When BiSb$_{3}$Te$_{6}$ in R3m is calculated with r2SCAN, the r2SCAN electron-phonon coupling constant λ at a doping of 0.1 holes per atom is 0.50, the Allen–Dynes log-average phonon frequency (0.1 holes/atom, r2SCAN) is 6.6 meV, the anisotropic T$_{c}$ at a doping of 0.1 holes per atom (r2SCAN) is 0.8 K and the r2SCAN T$_{c}$ for p-type doping of 0.1 holes per atom is 0.8 K.